r²SCAN+rVV10 with HSE06 band edges gives the SrSe(100) (Fm-3m)/B4C(010) (Cm) interface a valence band offset Ev(SrSe) − Ev(B4C) of -0.38 eV and a conduction band offset Ec(SrSe) − Ec(B4C) of -1.22 eV.
PET-OMat-S (machine-learned potential) gives Co4Nb3V (I4/mmm, No. 139) a formation energy from the elements of -0.04 eV atom⁻¹.
r²SCAN+rVV10 gives CsNdS2 (P63/mmc, No. 194) (at T = 300 K) a force from third-order IFCs as % of that from second-order IFCs at classical thermal displacements of 20, a four-phonon percentage of the total scattering rate of heat-carrying phonons of 9 and a Wigner coherence term as a percentage of total κL of 2.
HSE06 gives β-La2WO6 (P212121, No. 19) a theoretical direct gap Eg^dir of 4.88 eV, a theoretical band gap including spin-orbit coupling of 4.74 eV, a density ρ of 7.43 g/cc and an E_compound − E_competing phases of 23 meV per atom.
r²SCAN+rVV10 gives Ta2Se (P4/nmm, No. 129) a percent change in lattice parameter a per 1% change in volume of 0.11 and a percent expansion of the c axis for 1% volume expansion of 0.78.
HSE06 gives Pr2Si2S7 (P21/c, No. 14) (remark: 4f levels left out) a theoretical direct gap Eg^dir of 3.33 eV and a theoretical band gap including spin-orbit coupling of 3.32 eV.
r2SCAN gives Sr2MgCu3Ge4 (P-4m2) an ωp of 4.47 eV, a square root of the mean-square Fermi velocity of 6.48 ×10⁵ m/s, a ρλ of 16.7 ×10⁻¹⁶ Ω m², a minimum plasma energy ħω_p of 3.32 eV, an ωp,max of 4.94 eV and a resistivity–mean free path product along the best axis of 13.8 ×10⁻¹⁶ Ω m².
r2SCAN gives ZrCu4Al2 (P21/m, No. 11) a CIE L* of 78, a CIE a* of 1, a CIELAB b* of 3 and a C* (CIELAB color) of 3.
r²SCAN + SOC gives Sr2AuP (P21/m, No. 11) (remark: The undoped crystal's own electrons and holes change the coefficient by 10 μV/K or more up to 10¹⁹ per cm³ at 900 K, and the second set's often at heavier doping and lower temperature too. Those values hang on the gap, and on giving electrons and holes the same relaxation time. r2SCAN usually makes a gap too narrow. HSE06 gives these bands a gap of 1.18 eV) a S_undoped(600 K) of -424 uV/K and a S_undoped(900 K) of -294 uV/K.
r2SCAN predicts that a neutral Cr vacancy in Ba3CrO6 (Cmc21) (Cr-rich) has an energy of formation of 10.46 eV.
r²SCAN + SOC predicts that conduction-band electrons in In2Ti2O7 (C2/m, No. 12) has a Seebeck coefficient α for a doping density of 1e+18/cm³ at 300 K of -676 uV/K, a Seebeck coefficient α for a doping density of 1e+19/cm³ at 300 K of -478 uV/K, a Seebeck coefficient α for a doping density of 1e+20/cm³ at 300 K of -288 uV/K and a Seebeck coefficient α for a doping density of 1e+21/cm³ at 300 K of -118 uV/K.
r²SCAN+rVV10 gives a-Si0.71Al0.23B0.06O1.86 (remark: a learned potential made the glass) a mean Born effective charge of aluminum of 2.65 e, a mean Born effective charge of boron of 2.20 e, a mean Born effective charge of oxygen of -1.63 e and a mean Born effective charge of silicon of 3.20 e.
r²SCAN + SOC gives positive charge carriers (holes) in Li3PrSb2 (P-3m1, No. 164) (remark: The undoped crystal's own electrons and holes change the coefficient by 10 μV/K or more up to 10¹⁹ per cm³ at 300 K, up to 10²⁰ at 600 K and up to 10²⁰ at 900 K, and the second set's often at heavier doping and lower temperature too. Those values, of which some even have their sign reversed, hang on the overlap, and on giving electrons and holes the same relaxation time. r2SCAN can close a real gap. In the DFT code and without spin-orbit coupling, HSE06 gives these bands a gap of 0.07 eV) a Seebeck coefficient α for a doping density of 1e+18/cm³ at 900 K of -30 uV/K, a Seebeck coefficient α for a doping density of 1e+19/cm³ at 900 K of -23 uV/K, a Seebeck coefficient α for a doping density of 1e+20/cm³ at 900 K of 41 uV/K and a Seebeck coefficient α for a doping density of 1e+21/cm³ at 900 K of 68 uV/K.
r2SCAN gives Ni5Zn6 (Immm, No. 71) an interband imaginary permittivity ε″ at 0.5 eV of 72, an interband imaginary permittivity ε″ at 0.75 eV of 41, an interband imaginary permittivity ε″ at 1 eV of 33, an interband imaginary permittivity ε″ at 1.25 eV of 32, an interband imaginary permittivity ε″ at 1.5 eV of 20 and an interband imaginary permittivity ε″ at 2 eV of 12.
r2SCAN predicts that Ir at infinite dilution in Hf5ZrN5 (C2/m, No. 12) has an iridium heat of solution of 2.57 eV, a heat of solution of iridium at its solubility limit of 4.55 eV and a V(cell with one Ir solute) − V(pristine cell) of 4.8 Å3.
HSE06 predicts that MgAlCrO4 spinel (Imma, No. 74) has a theoretical direct gap Eg^dir of 5.25 eV.